Q: What does DFT-r2SCAN give for monoclinic KNaGe2H6 (Pm) (remark: doubtful: the cell and its end members may not have kept one structure)?
A: The KGeH3–NaGeH3 mixing energy (P21/m endmembers as reference) is 14.17 meV per atom.